First-principles data

Within r²SCAN, HfPd5As (P4/mmm) is found to have a unscreened plasma energy of free electrons of 2.98 eV, a sunlight absorbed by an opaque piece of 45 %, a daylight through a 10 nm film of 16 %, a width of hyperbolic range of 0.00 eV and a mean interband ε2 from 800 to 2500 nm of 25. W2HoLiO8 (P2/c) was studied in r²SCAN, where its energy of formation equals -2.76 eV per atom. In2CsBr3 (Pmc21) was studied in r2SCAN+rVV10, where its electron mass (along c) equals 0.36 m_e, its electron mass (along a) equals 0.43 m_e and its electron mass (along b) equals 1.7 m_e. Within r²SCAN, the (001) surface of BaNi2S4 (P21/m) (ending in Ba (out of BaS) over S (out of BaS) and S) is found to have a theoretical gap at face of 0.77 eV. Mn2AcSr3O8 (Amm2) was studied in HSE, where its theoretical gap of one spin equals 4.34 eV. Within r²SCAN, DyTbO2Se (P3m1) is found to have an electron mass (in the ab plane) of 0.57 m_e and an electron mass (along c) of 0.79 m_e. GaAu4La2Si3 (P-4m2) was studied in r²SCAN, where its mean Bader charge (La) equals 1.63 e, its mean Bader charge (Au) equals -1.14 e, its mean Bader charge (Ga) equals 0.39 e and its mean Bader charge (Si) equals 0.31 e. Within r²SCAN, Sc3LaS6 (P21/m) is found to have a field gradient Vzz (La) of -4.02 ×10²¹ V/m², a field gradient's asymmetry (La) of 0.03, a quadrupole coupling size (La) of 20.0 MHz and a highest NQR line (La) of 4.29 MHz. Within r2SCAN+rVV10, LaPt2(111) on an InGaN2(010) [wurtzite (10-10)] substrate (remark: this method failed a lab check: work of separation) is found to have a work of separation of 2.78 J/m². Within a symmetry test for piezoelectricity, VLuO3 perovskite is found to have a largest coupling of a longitudinal thickness vibration of 0.0 %, a largest longitudinal piezoelectric strain coefficient of 0.0 pC/N, a size of the longitudinal piezoelectric coefficient d along c of 0.0 pC/N, a largest longitudinal piezoelectric stress coefficient of 0.00 C/m², a largest transverse coefficient e31,f of a clamped film of 0.00 C/m² and a largest longitudinal piezoelectric voltage coefficient of 0.0 mV m/N. Within r²SCAN, Zn2Pd3Sc (Cmmm) is found to have a field gradient Vzz (Sc) of -1.31 ×10²¹ V/m², a field gradient's asymmetry (Sc) of 0.17, a quadrupole coupling size (Sc) of 6.97 MHz, a highest NQR line (Sc) of 1.49 MHz, a field gradient Vzz (Zn) of -1.38 ×10²¹ V/m² and a field gradient's asymmetry (Zn) of 0.76. PdBaCl5 (Immm) was studied in r2SCAN+rVV10, where its electron mass (along a) equals 0.045 m_e, its electron mass (along b) equals 5.9 m_e and its electron mass (along c) equals 26 m_e. The (010) surface of Au3In (Pmmn) was studied in GGA-PBEsol, where its work function equals 4.72 eV. Within r²SCAN, RuSrTeO6 (P312) is found to have a bulk over shear modulus of 2.27, a longitudinal sound speed of 5.52 km/s, a transverse sound speed of 2.91 km/s, a mean sound speed of 3.25 km/s, a Debye temperature of 400 K and a minimum lattice thermal conductivity of 1.1 W/(m K). PtY2Si3 (P6/mmm) was studied in r²SCAN, where its rms displacement along one axis at 298 K (Y) equals 0.076 Å, its rms displacement along one axis at 298 K (Pt) equals 0.071 Å and its rms displacement along one axis at 298 K (Si) equals 0.078 Å. Within r²SCAN, Ga2Se2S (Cc) (remark: signs depend on the cell's orientation) is found to have a piezoelectric strain coefficient (d31) of -1.4 pC/N, a piezoelectric strain coefficient (d32) of -2.1 pC/N, a piezoelectric strain coefficient (d33) of 2.5 pC/N and a piezoelectric strain coefficient (d35) of -1.1 pC/N. Within HSE, Mo7V3Se18 (R-3m) is found to have a theoretical band gap of 0.94 eV. Within HSE, Pt4BaP6 (C2/c) is found to have a theoretical least direct gap of 1.14 eV, a theoretical band gap with spin-orbit coupling of 1.04 eV and a theoretical least direct gap with spin-orbit coupling of 1.18 eV. La2PdAgZn4 (Amm2) was studied in r²SCAN, where its shear modulus equals 24.7 GPa, its Young's modulus equals 66.9 GPa, its Poisson ratio equals 0.35, its density equals 7.73 g/cm³, its hydrostatic bulk modulus equals 75.8 GPa and its universal anisotropy index equals 1.5. Within r²SCAN, FeSiP6 (C2/m) is found to have a net moment of 0.00 μB per atom. Within r²SCAN, SrIr3Ga4 (P4/mmm) is found to have a unscreened plasma energy of free electrons of 4.46 eV, a least unscreened plasma energy over polarisations of 4.26 eV, a lowest plasmon of 14.65 eV, a plasmonic quality −ε1/ε2 at 633 nm of 0.17, a sunlight absorbed by an opaque piece of 39 % and a daylight through a 10 nm film of 24 %. Fr4Sr3CaBi4 (Pm) was studied in HSE, where its bulk modulus in HSE06 equals 18 GPa, its shear modulus in HSE06 equals 10 GPa and its Young's modulus in HSE06 equals 26 GPa. the (11-20) ZrSc3 surface (P-6m2) (thickness t = 9.8 Å) was studied in r2SCAN+SOC, where its theoretical band gap equals 0.00 eV. A V_O^{0} center in PdBi2O4 (P4/ncc) (O-rich conditions) was studied in r²SCAN, where its defect formation energy equals 2.82 eV. BaF3 (Pmmn) was studied in r2SCAN shifted to the HSE06 gap, where its onset of direct absorption at 1 per μm equals 3.87 eV, its theoretical onset above band gap equals 0.11 eV, its onset of direct absorption at 10 per μm equals 4.00 eV, its direct absorption at 589 nm equals 0.00 per μm and its efficiency of an ideal solar cell 0.5 μm thick by direct absorption equals 0.1 %. Cu2ZnSnSe3S (Cm) was studied in r²SCAN (remark: without LO-TO splitting), where its top optical phonon equals 309 cm⁻¹. Within r2SCAN+rVV10, In5SnO8 (F-43m) is found to have a density of 6.76 g/cm³, an energy above competing phases of 157 meV/atom, a cohesive energy of 4.47 eV/atom and a states at Fermi level of 0.14 per eV per atom. Rh2PtIn (I4/mmm) was studied in PET-MAD-S 1.6 (machine-learned potential), where its energy of formation equals -0.25 eV per atom. IrCoCa3O6 (R-3c) was studied in r²SCAN, where its energy above hull equals 64 meV/atom, its cohesive energy equals 5.43 eV/atom, its density equals 5.91 g/cm³, its formation energy with spin-orbit coupling equals -2.238 eV/atom and its cohesive energy with spin-orbit coupling equals 5.36 eV/atom. W2Mo2RuRhCo10 (Imm2) was studied in GGA-PBEsol, where its volume equals 11.6 Å³ per atom. PuY3Rb4Se8 (R-3m) was studied in r2SCAN+rVV10, where its magnetisation equals 0.12 T. Within r²SCAN, CaZn2N2 (P-3m1) (at 600 K) is found to have a median free path (heat carriers) of 17 nm, a median speed (heat carriers) of 3.7 km/s and a median lifetime (heat carriers) of 4.0 ps.